Q: What does r2SCAN meta-GGA give for MgTl2SiTe3Se (Cm)?
A: The conventional cell volume is 502.5 Å³ and the number of atoms in the cell is 16.

Task: estimate the r2SCAN meta-GGA result for HfSiC2 (P3m1).
Answer: conventional cell volume 104.7 Å³ and number of formula units Z 2